Simulation summary

formula & symmetry & functional & remark & result \\
\hline
cubic Co3Nb3N & Fd-3m & r2SCAN meta-GGA & - & volume of the unit cell 1440 Å³; number of formula units Z 16 \\
orthorhombic AlHgCuS3 & Pmm2 & HSE06 hybrid DFT & - & volume of the unit cell (Z = 2) 252.1 Å³ \\
cubic In4PdNi3 & Im-3m & DFT (PBEsol) & - & volume of the unit cell (16 atoms) 248.7 Å³ \\
TbInO3 & P63cm & r2SCAN meta-GGA & - & volume of the unit cell 423.6 Å³; number of atoms in the cell 30 \\
hexagonal Ni2Sc6Ge & P-62m & r2SCAN meta-GGA & - & volume of the unit cell 176.0 Å³; number of atoms in the cell 9; volume per atom 19.55 Å³ \\
tetragonal Sn3IrCa & I4mm & DFT (PBE) & - & volume of the unit cell (Z = 2) 258.1 Å³ \\
AlInO3 & R3c & DFT (PBEsol) & - & volume of the unit cell (hexagonal axes, 30 atoms) 305.6 Å³; volume per atom 10.19 Å³ \\
rhombohedral Cr2NbC2 & R-3m & DFT-LDA & - & volume of the unit cell (hexagonal axes) 152.0 Å³; number of formula units Z 3 \\
rhombohedral Fe4AgKO8 & R3m & r²SCAN+U & - & volume of the unit cell (hexagonal axes, Z = 3) 571.6 Å³ \\
trigonal molybdenum ditelluride & P31m & r²SCAN+D4 & - & volume of the unit cell (Z = 3) 237.6 Å³; volume per atom 26.40 Å³ \\
monoclinic CuAuNa2Se2 & C2/m & DFT-LDA & - & volume of the unit cell (12 atoms) 279.7 Å³; volume per atom 23.31 Å³ \\
RaCu2Si2 & I4/mmm & r2SCAN meta-GGA & - & volume of the unit cell 214.7 Å³; number of formula units Z 2 \\
monoclinic Sn2K2O3 & C2/m & r²SCAN+rVV10 & - & volume of the unit cell 571.2 Å³; number of atoms in the cell 28 \\
trigonal manganese pyrovanadate & P-31m & r²SCAN+U & - & volume of the unit cell 164.6 Å³; number of formula units Z 1 \\
monoclinic Ag2SiS3 & P21/c & HSE06 hybrid DFT & - & volume of the unit cell (24 atoms) 528.0 Å³; volume per atom 22.00 Å³ \\
trigonal BeCdSSe & P3m1 & PET-OMat-S (machine-learned potential) & - & volume of the unit cell (Z = 3) 259.4 Å³; volume per atom 21.61 Å³ \\
tetragonal Ni2LiP2 & I4/mmm & r2SCAN meta-GGA & - & volume of the unit cell (10 atoms) 127.4 Å³ \\
monoclinic Mo2TiHfN4 & C2/m & PET-OMat-S (machine-learned potential) & - & volume of the unit cell 168.7 Å³; number of formula units Z 2 \\
cubic AgLuFr2F6 & Fm-3m & r2SCAN meta-GGA & - & volume of the unit cell 786.8 Å³; number of formula units Z 4 \\
CaCuPtO4 & Imma & r²SCAN+U & - & volume of the unit cell 354.8 Å³; number of formula units Z 4; volume per atom 12.67 Å³ \\
TiAgAl6 & P4/mmm & rMS-RPBEl & - & volume of the unit cell 130.7 Å³; number of formula units Z 1 \\
CuUO2Cl4 & P-1 & r2SCAN meta-GGA & - & volume of the unit cell (8 atoms) 181.6 Å³; volume per atom 22.70 Å³ \\
cubic CdRhIrTi & F-43m & HSE06 hybrid DFT & - & volume of the unit cell 243.7 Å³; number of formula units Z 4; volume per atom 15.23 Å³ \\
Ag2Ga & P-62m & DFT (PBEsol) & - & volume of the unit cell (9 atoms) 146.3 Å³ \\
Li2TeO4 & C2/c & DFT-LDA & - & volume of the unit cell 290.6 Å³; number of atoms in the cell 28 \\
monoclinic InMgTlI2Br4 & C2 & DFT-LDA & doubtful: it relaxed to a cell whose proportions differ from the given one's by over 8% & volume of the unit cell (18 atoms) 577.4 Å³ \\
orthorhombic AlGaIn2N4 & Amm2 & GFN1-xTB (tight binding) & - & volume of the unit cell (16 atoms) 234.9 Å³ \\
cubic SnN & Fm-3m & MACE-MPA-0 (machine-learned potential) & - & volume of the unit cell 118.1 Å³; number of atoms in the cell 8 \\
cubic CdNi4Sc & F-43m & WC & - & volume of the unit cell (24 atoms) 313.0 Å³ \\
trigonal HgCd3S3Se & P3m1 & PET-OMAD-S+D3(BJ) (machine-learned potential) & - & volume of the unit cell 199.5 Å³; number of formula units Z 1 \\
orthorhombic Au3Ba3As2 & Cmcm & r²SCAN+rVV10 & - & volume of the unit cell (Z = 4) 940.5 Å³ \\
InGa3P3As & Cm & PET-OMAD-S (machine-learned potential) & - & volume of the unit cell 351.6 Å³; number of formula units Z 2; volume per atom 21.97 Å³ \\